Computed values

crystal  space group  theory  result
ZnY$_{2}$GeO$_{6}$  #148  PBEsol+U  unit cell volume (hexagonal axes) 329.1 Å³; number of atoms in the cell 30; volume per atom 10.97 Å³
CaSnTe2  P4/mmm  PET-MAD-S 1.6 (machine-learned potential)  conventional cell volume 129.4 Å³; number of atoms in the cell 4
In$_{3}$GaNAs$_{3}$  #25  DFT (PBEsol)  volume of the conventional unit cell 185.1 Å³; number of formula units Z 1
Mg$_{2}$Sc$_{2}$Ti  #139  PET-MAD-S 1.6 (machine-learned potential)  cell volume 223.6 Å³; number of atoms in the cell 10